When ZnAl₇ (Fm3̄m) is calculated with r²SCAN, the volume of the conventional unit cell (32 atoms) is 504.0 Å³ and the volume per atom is 15.75 Å³. We ran PBEsol on Hf₄Al₂S (P1̄) and found that its conventional cell volume (Z = 1) is 132.4 Å³. We ran r²SCAN on MnPd₁₄Au (P4/mmm) and found that its volume of the unit cell is 241.6 Å³ and its number of atoms in the cell is 16. We ran r2SCANh on PbTi₂O₆ (Pbcn) and found that its unit-cell volume (36 atoms) is 400.3 Å³. We ran PET-OMAD-S (machine-learned potential) on SnGe₃ (C2/m) and found that its cell volume V is 410.7 Å³ and its number of atoms in the cell is 16. When FrEuBi (P4/nmm) is calculated with r2SCAN+rVV10, the cell volume V is 289.0 Å³ and the number of formula units Z is 2. We ran r²SCAN on ZrCrN₂ (P4/mmm) and found that its volume of the unit cell is 43.76 Å³ and its number of atoms in the cell is 4. When CsLiMgS₂ (I4̄m2) is calculated with PBEsol, the unit cell volume is 240.6 Å³, the number of atoms in the cell is 10 and the volume per atom is 24.06 Å³.